DFT results

FeNiP (space group I-4m2, #119) by r²SCAN → L* (CIELAB colour) 79, a* coordinate in CIELAB color space -2, color parameter b* 5, CIE 1976 a,b chroma 5
Ge2TeSe (space group R-3m) by r²SCAN → effective mass of electrons 0.14 m₀
LaP6Y5 (space group C2/m, #12) by r²SCAN → V/N 24 Å³/atom
Cr2O8SnTe (010) (space group Cmmm, #65), 2 O termination above Cr2SnTeO4 by r2SCAN+U → scalar surface stress ½ Tr f (positive if tensile) 1.3 N/m
AsB4P2Sb (11-20) (space group R3m, #160), 5.1 Å thin film by HISS (remark: doubtful: it includes the strain energy of another functional's geometry) → surface energy 1.6 J/m²
zinc metasilicate (space group R3c, #161) by rigid-ion Morse (force field) → wavenumber of the lowest-lying optical phonon at the Brillouin zone centre (negative if imaginary) 169.1 cm-1
Ag2Au8Ca (space group C2/m, #12) by r²SCAN → density of states at the Fermi level with spin-orbit coupling 0.26 per eV per atom
Nb6Ti2Zr (space group C2/m, #12) by SOGGA11 (remark: doubtful: it relaxed to a cell whose proportions differ from the given one's by over 8%) → V/N 18 Å³/atom
C11H5F4NO (space group P-1, #2) by r2SCAN+rVV10 → hole effective mass at 6° from the a axis 4.8 m₀, mh* (11° from b*) 18 m₀, hole effective mass at 15 degrees from the crystallographic c direction 26 m₀
anti-Ruddlesden–Popper Bi2Ca4O by r2SCAN+rVV10 → first-order pressure coefficient of the electronic gap -32.1 meV/GPa, calculated dE_g/d ln V 1.64 eV, calculated hydrostatic deformation potential of the lowest direct gap (dE/d ln V) 1.18 eV, incompressibility K 51.1 GPa
Ti2Ag (space group I4/mmm), (100) surface, 7.3 Å film by LDA (remark: doubtful: it includes the strain energy of another functional's geometry) → surface energy 2.2 J/m²
ordered Mg0.5Zn0.5SiP2 (101) (space group I-4, #82), a half layer of Zn termination above P by r²SCAN → average surface energy of the two slab faces 1.20 J/m², average isotropic surface stress (positive = tensile) 0.3 N/m